{"compound": "FeInO₄", "space_group": "P2₁/c", "method": "r²SCAN", "remark": "another spin order may be lower", "total spin moment [μB per formula unit]": 3.01}
{"compound": "Ta₄SiB₄", "space_group": "Immm", "method": "r²SCAN", "total spin moment [μB per formula unit]": 0.00}
{"compound": "Ta₄C₃", "space_group": "R3m", "method": "r²SCAN", "total spin moment [μB per formula unit]": 0.00}
{"compound": "rock-salt BaO", "space_group": "Fm-3m", "method": "r2SCANh", "total spin moment [μB per formula unit]": 0.00}
{"compound": "Fe6BSiGe", "space_group": "P-6", "method": "r2SCAN+rVV10", "remark": "another spin order may be lower", "total spin moment [μB per formula unit]": 13.51}
{"compound": "NaPb2Se3", "space_group": "Immm", "method": "r²SCAN", "total spin moment [μB per formula unit]": 0.00}
{"compound": "Y₂Pd₂Pb", "space_group": "P4/mbm", "method": "GGA-PBE", "total spin moment [μB per formula unit]": 0.00}
{"compound": "scheelite-type NaLaW₂O₈", "space_group": "I-4", "method": "r²SCAN", "total spin moment [μB per formula unit]": 0.00}
{"compound": "TiFe₆Ge₆", "space_group": "P6/mmm", "method": "GGA-PBE", "total spin moment [μB per formula unit]": 0.00}
{"compound": "IrNi₆", "space_group": "R-3m", "method": "GGA-PBEsol", "remark": "another spin order may be lower", "total spin moment [μB per formula unit]": 3.86}
{"compound": "Fe₂OCl₄", "space_group": "Cmc2₁", "method": "PBE+U", "total spin moment [μB per formula unit]": 0.00}
{"compound": "Ge₂Se₃S", "space_group": "P2", "method": "r²SCAN", "total spin moment [μB per formula unit]": 0.00}
{"compound": "EuIr₃P", "space_group": "I4/mmm", "method": "r²SCAN", "total spin moment [μB per formula unit]": 6.42}
{"compound": "Sr2CoGe2O7", "space_group": "P-421m", "method": "r²SCAN", "total spin moment [μB per formula unit]": 0.00}
{"compound": "Cu3TeF8", "space_group": "C222", "method": "r2SCAN-L", "remark": "another spin order may be lower", "total spin moment [μB per formula unit]": 1.00}
{"compound": "Eu₆STe₅", "space_group": "C2/m", "method": "r²SCAN", "remark": "another spin order may be lower", "total spin moment [μB per formula unit]": 41.96}
{"compound": "Ti6Pt7Ge7", "space_group": "R3", "method": "r²SCAN", "total spin moment [μB per formula unit]": 0.00}
{"compound": "L21 TmPd₂Sn", "method": "r²SCAN", "remark": "4f moments left out", "total spin moment [μB per formula unit]": 0.00}
{"compound": "elpasolite Rb₂NaGaF₆", "method": "r²SCAN", "total spin moment [μB per formula unit]": 0.00}
{"compound": "NaInSe2", "space_group": "R-3m", "method": "r²SCAN", "total spin moment [μB per formula unit]": 0.00}
{"compound": "LaIn", "space_group": "I4/mmm", "method": "r²SCAN", "total spin moment [μB per formula unit]": 0.3}
{"compound": "SrCa₂GeS₄", "space_group": "P3m1", "method": "r²SCAN", "total spin moment [μB per formula unit]": 0.00}
{"compound": "ScBiMn₂O₆", "space_group": "R3", "method": "PBE0", "total spin moment [μB per formula unit]": 8.0}
{"compound": "InPO₄·H₂O", "space_group": "P-1", "method": "r2SCAN+rVV10", "total spin moment [μB per formula unit]": 0.00}